Simulation summary

Within AM05, NbRuN (P4/nmm) is found to have a unit cell volume (Z = 2) of 70.13 Å³ and a volume per atom of 11.69 Å³.